1. rhombohedral V₂MoN₃ [R32, no. 155]: PBEsol unit-cell volume (hexagonal axes, Z = 3) 159.7 Å³
2. cubic Dy₄NiGa₁₂ [Im-3m, no. 229]: PBE volume of the unit cell (34 atoms) 633.4 Å³